{"compound": "tetragonal platinous oxide", "method": "r2SCAN", "magnetic moment per atom [μB per atom]": 0.0}
{"compound": "TaPdNi2", "space_group": "#123", "system": "cell parameters taken from TaFeNi2", "method": "LDA", "magnetic moment per atom [μB per atom]": 0.0}
{"compound": "Mg4P6N12Te", "space_group": "#1", "method": "r2SCAN", "magnetic moment per atom [μB per atom]": 0.0}
{"compound": "Ba3TiO5", "space_group": "#140", "method": "r2SCAN0", "magnetic moment per atom [μB per atom]": 0.0}
{"compound": "Ca2ZrMnO6", "space_group": "#225", "system": "cell parameters taken from Sr2ZrMnO6", "method": "PBEsol", "magnetic moment per atom [μB per atom]": 0.3}
{"compound": "Tl3Fe2I8", "space_group": "#1", "method": "r2SCAN+U+rVV10", "magnetic moment per atom [μB per atom]": 0.0}
{"compound": "samsonite (Ag4MnSb2S6)", "method": "r2SCAN", "magnetic moment per atom [μB per atom]": 0.0}
{"compound": "Ga2GeO4F2", "space_group": "#62", "method": "HSE06", "magnetic moment per atom [μB per atom]": 0.0}
{"compound": "CsCu3O2", "space_group": "#164", "method": "r2SCAN+U", "magnetic moment per atom [μB per atom]": 0.0}
{"compound": "Ac5OsS4", "space_group": "#87", "method": "r2SCAN", "magnetic moment per atom [μB per atom]": 0.2}
{"compound": "Y2CoCu", "space_group": "#38", "method": "r2SCAN", "magnetic moment per atom [μB per atom]": 0.2}
{"compound": "InSe (indium(II) selenide)", "space_group": "#12", "method": "rev-vdW-DF2", "magnetic moment per atom [μB per atom]": 0.0}